Computed values

Formula  Symmetry  System  Functional  Remark  Result
ilmenite-type MgTiO<sub>3</sub>  -  chlorine dopant on an oxygen site  r2SCAN with HSE06 band edges  further charges may be stable  zero-phonon line energy E<sub>ZPL</sub> for capture of a hole by the defect with charge 0 4.05 eV; relaxation energy for hole capture in charge state 0 1.00 eV; ⟨ħω⟩ (h⁺ capture, initial q = 0) 70 meV; lower bound to the Huang-Rhys S factor for hole capture at a centre in charge state 0 14.2; crossing-point barrier for nonradiative multiphonon hole capture by the center in charge state 0 2.33 eV; photoluminescence peak energy for radiative recombination of a valence-band hole with the defect in charge state 0 3.05 eV
PbZn4Te2Se3  Cm  -  PET-MAD-S 1.6 (machine-learned potential)  -  lowest optical phonon frequency at Γ (imaginary shown as negative) 34.96 cm⁻¹
C10H20Br2GeS4  P2/c  -  r2SCAN+rVV10  -  m<sub>h</sub>* (21° from a*) 1.1 m0; hole effective mass along the b axis 3.0 m0; hole effective mass m<sub>h</sub>* at 3° to the [10−1] axis 4.3 m0
Li<sub>3</sub>Lu(BO<sub>3</sub>)<sub>2</sub>  P2<sub>1</sub>/c  -  r2SCAN  -  electron effective mass along the b axis 0.54 m0; effective electron mass at 9° to the ab-plane normal 0.59 m0; electron effective mass at 9° from the a axis 0.77 m0
CdGaON  Pca2<sub>1</sub>  holes in the valence band  r2SCAN + SOC  The undoped crystal's own electrons and holes change the coefficient by 10 μV/K or more up to 10¹⁸ per cm³ at 900 K, and the second set's often at heavier doping and lower temperature too. Those values hang on the gap, and on giving electrons and holes the same relaxation time. r2SCAN usually makes a gap too narrow. HSE06 gives these bands a gap of 1.64 eV  maximum power factor divided by relaxation time at 300 K 12 ×10¹⁰ W/(m K² s); maximum power factor divided by relaxation time at 600 K 27 ×10¹⁰ W/(m K² s); maximum power factor divided by relaxation time at 900 K 38 ×10¹⁰ W/(m K² s)
Pd2AuSn  Fm-3m  -  SevenNet-0 (machine-learned potential)  -  average volume per atom 17 Å3/atom
Ra<sub>2</sub>ZnSb<sub>2</sub>  Ibam  -  HSE06  -  theoretical band-gap energy 1.0 eV
Rh<sub>2</sub>Pt<sub>3</sub>Cu  P4/mmm  -  r2SCAN  -  (ρλ)_max (worst transport axis) 10.1 ×10⁻¹⁶ Ω m²